Calculated properties

compound  symmetry  case  functional  remark  lowest optical phonon at the zone centre (negative if imaginary) [cm⁻¹]
NiFe₂V  R3̄m  using the MnFe₂Ni cell parameters  r2SCAN meta-GGA  doubtful  -73.81
Nb₂Ta₂Ti₂C₃  C2/m  -  MACE-MPA-0 (machine-learned potential)  -  110.8
Cs2KSc3Te6  C2/m  -  DFT (PBEsol)  -  50.67
Au₂Pd₃Zr  Cmmm  -2% biaxial strain parallel to (001)  EAM (force field)  -  72.42
LiLaSTe  R3̄m  +0.75% biaxial strain parallel to (101̄0)  DFT (PBEsol)  -  51.29
Nb₄AsP₃  C2  +1.5% biaxial strain parallel to (001)  PET-OMat-S (machine-learned potential)  -  141.4
AlInB₂P₄  Pmm2  at 7.5 GPa  PET-OMat-S (machine-learned potential)  -  73.39
Ag₂AcBS₄  I222  -3.6% [100] uniaxial strain  PET-OMat-S (machine-learned potential)  -  23.08
VS₂ (vanadium(IV) sulfide)  R3̄m  +1.6% biaxial strain parallel to (0001)  HSE06+D3(BJ)  -  232.8
Ge2ZrTiO8  Imm2  -  DFT (PBEsol)  -  -57.38
AlNi₃Ti₂  P4/mmm  using the Ti₂Ru₃Al cell parameters  r2SCAN meta-GGA  -  39.57
Zn₂Mg₂SeTe₃  P4̄m2  using the Cd₂Zn₂SeTe₃ cell parameters  HSE06 hybrid DFT  -  45.83